Computed values

BaSrHf2O6 (I-42m); SevenNet-0 (machine-learned potential); cell volume 288.1 Å³; number of formula units Z 2
Hf3NbCN3 (Pm-3m); AM05; cell volume 91.23 Å³; number of atoms in the cell 8
ZnRe2N4 (Imm2); r2SCAN meta-GGA; cell volume 169.8 Å³; number of atoms in the cell 14
tetragonal ScTi2O4 (I4/mmm); r2SCAN meta-GGA; cell volume (Z = 2) 147.4 Å³; volume per atom 10.53 Å³
orthorhombic Li2SiS3 (Cmc2_1); WC; cell volume 469.3 Å³; number of formula units Z 4
orthorhombic K2HgCdP2 (Ibam); r²SCAN+rVV10; cell volume (24 atoms) 609.8 Å³
orthorhombic Fe2Pt2Ni3 (Cmmm); PET-OMat-S (machine-learned potential); cell volume 172.7 Å³; number of atoms in the cell 14; volume per atom 12.34 Å³
hexagonal In2GaAlSe6 (P-6m2); MACE-MPA-0 (machine-learned potential); cell volume 252.5 Å³; number of formula units Z 1
monoclinic Mo4S6TeSe (Pm); GFN1-xTB (tight binding) (remark: doubtful: it relaxed to a cell whose proportions differ from the given one's by over 8%); cell volume (12 atoms) 219.0 Å³; volume per atom 18.25 Å³
tetragonal TiWAl (I4mm); r²SCAN+SOC; cell volume 94.79 Å³; number of formula units Z 2; volume per atom 15.80 Å³
cubic Ba2ZrHfO6 (Fm-3m); MS2; cell volume (40 atoms) 583.0 Å³
rhombohedral GaAlN2 (R3m); DFT (PBEsol); cell volume (hexagonal axes) 131.4 Å³; number of formula units Z 3
orthorhombic LiU3O8 (Amm2); r2SCAN meta-GGA; cell volume 343.2 Å³; number of formula units Z 2
tetragonal HfZr12Zn3 (P4/mmm); r2SCAN meta-GGA; cell volume (Z = 1) 339.2 Å³; volume per atom 21.20 Å³
rhombohedral BaCaPt3Cu (R3m); optB88-vdW; cell volume (hexagonal axes, Z = 3) 364.4 Å³
monoclinic Mg4HgO5 (P2_1/m); r²SCAN+rVV10; cell volume 863.2 Å³; number of atoms in the cell 80; volume per atom 10.79 Å³